First-principles data

Co3Fe3Si2 (space group R3m) by r2SCAN => zero-point volume expansion 0.55 % of volume, equilibrium volume at 300 K 10.95 Å³/atom, density at 300 K 7.59 g/cm³, B_static 238 GPa, bulk modulus (0 K) 232 GPa, bulk modulus (300 K) 228 GPa